Simulation summary

formula	symmetry	theory	result	observed
MnHf(SO4)3	R3c	r²SCAN+U	S_vib(50 K) 37 J/(mol K); S_vib(100 K) 107 J/(mol K); S_vib(200 K) 230 J/(mol K); S_vib(298 K) 328 J/(mol K); S_vib(600 K) 552 J/(mol K); S_vib(1000 K) 746 J/(mol K)	-
B2 nickel monosilicide (NiSi)	Pm-3m	r2SCAN meta-GGA	S_vib(50 K) 5.2 J/(mol K); S_vib(100 K) 17.6 J/(mol K); S_vib(200 K) 41.2 J/(mol K); S_vib(298 K) 58.4 J/(mol K); S_vib(600 K) 91.6 J/(mol K); S_vib(1000 K) 116.6 J/(mol K)	NiSi (Pnma): standard entropy = 44.4 J/(mol K) (298 K)
WFe5	F-43m	r2SCAN meta-GGA	E_hull 171 meV per atom; cohesive energy per atom 5.04 eV atom⁻¹; density of states at the Fermi level 0.94 per eV per atom; unrenormalized Sommerfeld coefficient γ_0 13.26 mJ/(mol K²); ρ_calc 10.34 g/cm³; heat of formation with spin-orbit effects included 0.175 eV atom⁻¹	-
Ni2FeSe3	P21/m	r²SCAN+rVV10	E_hull 83 meV per atom; cohesive energy per atom 4.09 eV atom⁻¹; density of states at the Fermi level 0.58 per eV per atom; unrenormalized Sommerfeld coefficient γ_0 8.22 mJ/(mol K²); ρ_calc 6.33 g/cm³	-
LaTmO3	Pnma	r²SCAN, harmonic, at constant volume	constant-volume heat capacity at 298 K (r2SCAN, harmonic approximation) 105.0 J/(mol K)	-
La3BC2F2	Pnma	r2SCAN meta-GGA	E_hull 0.0 meV per atom; cohesive energy per atom 6.21 eV atom⁻¹; density of states at the Fermi level 0.20 per eV per atom; unrenormalized Sommerfeld coefficient γ_0 3.76 mJ/(mol K²); ρ_calc 5.75 g/cm³	-
Zr2Co2Ga	C2/m	PBEsol+DMFT	electronic heat capacity coefficient 13.275 mJ/(mol K²)	-
Nd2PdPb	P21/c	PET-OMat, harmonic, at constant volume, on a structure that the potential relaxed and DFT didn't	lattice specific heat C_v at 298 K (harmonic phonons, ML potential) 98.4 J/(mol K)	-